AgCd2GaS4 in Pmn21 by vdW-DF-cx -> unit cell volume 369.3 Å³, number of atoms in the cell 16
MgAuZn2 in I4/mmm by PET-MAD-S 1.6 (machine-learned potential) -> unit cell volume 126.4 Å³, number of formula units Z 2
Ti9C6Bi2 in P-31m by r2SCAN -> unit cell volume (17 atoms) 240.4 Å³
Ru6In5Sn in Cmmm by MACE-MPA-0 (machine-learned potential) -> unit cell volume 406.7 Å³, number of atoms in the cell 24
CuBS2 in I-42d by MACE-MPA-0 (machine-learned potential) -> unit cell volume (16 atoms) 228.9 Å³
rutile titanium dioxide in P42/mnm by HSE06 -> unit cell volume (6 atoms) 61.91 Å³, volume per atom 10.32 Å³
L1₀-ordered AgAu by PBE -> unit cell volume (2 atoms) 35.54 Å³
TaNbP2 in P4/mmm by vdW-DF-cx -> unit cell volume 64.21 Å³, number of formula units Z 1
ZnSiO3 (zinc metasilicate) in R-3c by PBEsol -> unit cell volume (hexagonal axes, 30 atoms) 252.3 Å³
CaTa2N4 in Ama2 by r2SCANh -> unit cell volume 335.2 Å³, number of formula units Z 4
CaZrSn2Si2 in Imm2 by PET-OMat-S (machine-learned potential) -> unit cell volume 285.4 Å³, number of formula units Z 2
Y2Mn2Ga2Si in C2/m by PET-OMat-S (machine-learned potential) -> unit cell volume 266.5 Å³, number of formula units Z 2
Ga4Sb3As in P-43m by PET-MAD-S 1.6 (machine-learned potential) -> unit cell volume 218.5 Å³, number of formula units Z 1
SrZr3CS5 in Cmc21 by r2SCAN -> unit cell volume 843.2 Å³, number of atoms in the cell 40
Li2GeTe3 in Imm2 by PET-OMat-S (machine-learned potential) -> unit cell volume 372.6 Å³, number of formula units Z 2
NaNiAsO4 in R-3 by r2SCAN+U -> unit cell volume (hexagonal axes, Z = 6) 561.5 Å³, volume per atom 13.37 Å³
Co2OF3 in C2/m by r2SCAN+U -> unit cell volume 527.0 Å³, number of atoms in the cell 48
IrSn2 in Fm-3m by PBEsol -> unit cell volume 255.6 Å³, number of atoms in the cell 12, volume per atom 21.30 Å³
Y4Sc2WO12 in P1 by r2SCAN+rVV10 -> unit cell volume 241.4 Å³, number of atoms in the cell 19, volume per atom 12.71 Å³
D024 ZrPd3 in P63/mmc by rVV10 -> unit cell volume (16 atoms) 267.8 Å³, volume per atom 16.74 Å³
BAl3N3P in Amm2 by r2SCAN -> unit cell volume 177.8 Å³, number of atoms in the cell 16
VCuAl2 in P4/mmm by r2SCAN-L -> unit cell volume (4 atoms) 53.79 Å³
ZrNbO4F in C2/m by HSE06 -> unit cell volume (Z = 4) 512.5 Å³
MgZn3O4 in Pm by PET-OMat-S (machine-learned potential) -> unit cell volume 98.88 Å³, number of atoms in the cell 8
KNaPuF6 in P-31c by r2SCAN+U -> unit cell volume (18 atoms) 334.1 Å³
GaGeSb in P-3m1 by r2SCAN -> unit cell volume 162.0 Å³, number of formula units Z 2
K2ZnTe2 in Ibam by r2SCAN -> unit cell volume (Z = 4) 713.8 Å³, volume per atom 35.69 Å³
BaGeF6 (barium hexafluorogermanate) in R-3m by r2SCAN+rVV10 -> unit cell volume (hexagonal axes, Z = 3) 325.2 Å³, volume per atom 13.55 Å³
SrPdN in P4/mmm by r2SCAN -> unit cell volume 56.76 Å³, number of formula units Z 1
Mg3Cd2O5 in I4/mmm by PBEsol+U -> unit cell volume 223.4 Å³, number of formula units Z 2, volume per atom 11.17 Å³
Ni2ZnB in C2/m by r2SCAN -> unit cell volume (16 atoms) 157.9 Å³
Bi12ZnO20 in I23 by r2SCAN -> unit cell volume (Z = 2) 1027 Å³, volume per atom 15.56 Å³